Calculated properties

compound & symmetry & method & VBM offset between the two spin channels [eV] & opposite-spin CBM relative to the overall CBM [eV] \\
\hline
Cs2NaTi3F12 & R-3m & r2SCAN+U & 4.59 & 0.67 \\
Li$_6$FeV$_3$P$_6$O$_{24}$ & P1 & r2SCAN+U & 1.81 & 1.55 \\
MnNiF$_6$ & R$\bar{3}$ & r2SCAN+U & 0.28 & 0.96 \\
Cu$_3$Ag$_5$HP$_4$O$_{16}$ & C2/c & r2SCAN+U & 0.09 & 0.37 \\
AlRhVTi & F$\bar{4}$3m & r2SCAN & 0.44 & 0.13 \\
MnBiFrCl$_6$ & P312 & r2SCAN+U+rVV10 & 0.36 & 0.06 \\
Cr$_3$SeBr$_7$ & P3m1 & r2SCAN+U+rVV10 & 0.15 & 1.26 \\
Cm$_3$Si$_2$S$_8$I & C2/c & r2SCAN & 0.04 & 0.03 \\
Fe$_4$OF$_7$ & Cmc2$_1$ & r2SCAN+U & 0.38 & 1.76 \\
C9H15GdO12 & Cc & r2SCAN+rVV10 & 0.00 & 0.00 \\
TiRb$_3$Cl$_6$ & C2/c & r2SCAN+U+rVV10 & 1.67 & 0.61 \\
VCs$_2$F$_6$ & Cmcm & r2SCAN+U & 2.54 & 0.76 \\